DFT results

Calculations on the In-Al compound InAl [Pm] with r2SCAN yield a unit cell volume of 172.0 Å³, a number of formula units Z of 4 and a volume per atom of 21.51 Å³.

Calculations on calcium lead bismuth telluride (Ca3Pb3Bi6Te16) [R-3m] with r²SCAN+rVV10 yield a unit cell volume (hexagonal axes) of 2870 Å³, a number of formula units Z of 3 and a volume per atom of 34.17 Å³.

Calculations on Ga2B2As3Sb [R3m] with LDA yield a volume of the unit cell (hexagonal axes) of 449.4 Å³ and a number of formula units Z of 3.

Calculations on Co2InTeSe2 [I-4m2] with r2SCAN yield a unit cell volume (12 atoms) of 305.4 Å³ and a volume per atom of 25.45 Å³.

Calculations on InSbTe2Se [P2_1/m] with PET-OMat-S+D3(BJ) (machine-learned potential) yield a conventional cell volume (10 atoms) of 319.3 Å³.

With r2SCAN, we obtain for the Na-Pd-Zn compound NaPdZn [I4/mmm] a unit cell volume of 236.9 Å³ and a number of atoms in the cell of 12.

With MS0, we obtain for LaRh2Si2N [I4/mmm] a cell volume V of 188.9 Å³, a number of atoms in the cell of 12 and a volume per atom of 15.74 Å³.

Calculations on tetragonal tungsten trioxide [P4/ncc] with r2SCAN yield a unit cell volume (Z = 4) of 217.5 Å³ and a volume per atom of 13.59 Å³.

With PBEsol, we obtain for the Pt-Zn compound PtZn8 [I4/mmm] a unit cell volume of 247.7 Å³, a number of formula units Z of 2 and a volume per atom of 13.76 Å³.

Calculations on Mn3As2 [Ibam] with r2SCAN yield a unit cell volume (20 atoms) of 416.2 Å³.

With PBEsol, we obtain for rubidium manganese bromide [P6_3/mmc] (remark: not the ground state) a cell volume (10 atoms) of 302.7 Å³.

With r2SCAN, we obtain for FePd7Be8 [Pm-3m] a volume of the conventional unit cell of 172.5 Å³, a number of formula units Z of 1 and a volume per atom of 10.78 Å³.

Calculations on zinc vanadium nitride (ZnVN2) [R-3m] with LDA yield a unit cell volume (hexagonal axes) of 107.2 Å³ and a number of atoms in the cell of 12.

Calculations on AlIn4As3Sb2 [Cm] with PBEsol yield a unit-cell volume of 587.8 Å³ and a number of formula units Z of 2.

With r2SCAN, we obtain for the Sc-Ir-Zn-Ga compound Sc4Ir2ZnGa [R-3m] a unit cell volume (hexagonal axes, Z = 3) of 418.1 Å³.

With PBEsol, we obtain for TaW4 [R-3m] a cell volume (hexagonal axes, 15 atoms) of 239.9 Å³.

With r²SCAN+D3(BJ)-ATM, we obtain for B1 sodium hydride a cell volume (8 atoms) of 107.3 Å³ and a volume per atom of 13.41 Å³.

Calculations on Li8Hf7N12 [C2/m] with LDA yield a conventional cell volume of 544.9 Å³ and a number of formula units Z of 2.

With LDA, we obtain for CuCd [P4/mmm] a unit cell volume (Z = 1) of 29.37 Å³ and a volume per atom of 14.69 Å³.

Calculations on the Nb-Co-Al compound Nb2Co3Al [P6_3/mmc] with BEEF-vdW yield a cell volume V of 160.1 Å³ and a number of formula units Z of 2.

Calculations on SrCdGeCl6 [P4_2nm] with r²SCAN+rVV10 yield a unit cell volume of 500.4 Å³, a number of atoms in the cell of 18 and a volume per atom of 27.80 Å³.

With r2SCAN, we obtain for RhGe [Pnma] a unit cell volume (8 atoms) of 120.9 Å³ and a volume per atom of 15.11 Å³.

With r2SCAN, we obtain for lithium rhodium hydride (Li10Rh2H7) [P4/mmm] a cell volume (19 atoms) of 187.7 Å³ and a volume per atom of 9.880 Å³.

With HSE06, we obtain for the La-Pt-Zn compound La2PtZn [Amm2] a unit-cell volume (8 atoms) of 214.5 Å³.